Computed values

When Ag2PdCl6 (C2/m) is calculated with r²SCAN, the calculated bandgap energy is 0.45 eV.